{"compound": "BaNi4F12", "space_group": "Im-3", "method": "r²SCAN", "plasma energy (minimum over polarisation directions) [eV]": 2.51, "intermediate-to-maximum principal plasma frequency ratio": 1, "total solar absorptance of a smooth, flat surface [%]": 65, "T_vis (daylight, 200 nm thick film) [%]": 52, "quasi-static Q_LSPR (−ε1/ε2) at 555 nm": 0.00, "optical reflectivity at a wavelength of 555 nm [%]": 0.00}
{"compound": "Cu3AlS4", "space_group": "I-42m", "method": "r²SCAN", "plasma energy (minimum over polarisation directions) [eV]": 3.21, "intermediate-to-maximum principal plasma frequency ratio": 1, "total solar absorptance of a smooth, flat surface [%]": 53, "T_vis (daylight, 10 nm thick film) [%]": 89, "quasi-static Q_LSPR (−ε1/ε2) at 633 nm": 0.00, "optical reflectivity at a wavelength of 633 nm [%]": 12}
{"compound": "La2Ge3Te5Se5", "space_group": "Pmn2_1", "system": "wavelength: 633, thickness: 10", "method": "r²SCAN", "plasma energy (minimum over polarisation directions) [eV]": 0.04, "intermediate-to-maximum principal plasma frequency ratio": 0.90, "optical reflectivity at a wavelength of 633 nm [%]": 36, "quasi-static Q_LSPR (−ε1/ε2) at 633 nm": 0.00, "CIE 1976 lightness (L*)": 65, "color coordinate a*": 4}
{"compound": "La2N", "space_group": "R-3m", "system": "wavelength: 633, thickness: 10", "method": "r²SCAN", "plasma energy (minimum over polarisation directions) [eV]": 2.32, "intermediate-to-maximum principal plasma frequency ratio": 1, "optical reflectivity at a wavelength of 633 nm [%]": 59, "quasi-static Q_LSPR (−ε1/ε2) at 633 nm": 0.33, "CIE 1976 lightness (L*)": 81, "color coordinate a*": -8}
{"compound": "La2NiP2", "space_group": "P6_3/mmc", "system": "wavelength: 633, thickness: 10", "method": "GGA-PBEsol", "plasma energy (minimum over polarisation directions) [eV]": 1.36, "intermediate-to-maximum principal plasma frequency ratio": 1, "optical reflectivity at a wavelength of 633 nm [%]": 45, "quasi-static Q_LSPR (−ε1/ε2) at 633 nm": 0.00, "CIE 1976 lightness (L*)": 68, "color coordinate a*": 5}
{"compound": "CaHfZrN3", "space_group": "P3m1", "method": "r²SCAN", "plasma energy (minimum over polarisation directions) [eV]": 2.79, "intermediate-to-maximum principal plasma frequency ratio": 1, "total solar absorptance of a smooth, flat surface [%]": 53, "quasi-static Q_LSPR (−ε1/ε2) at 555 nm": 0.00, "optical reflectivity at a wavelength of 555 nm [%]": 11}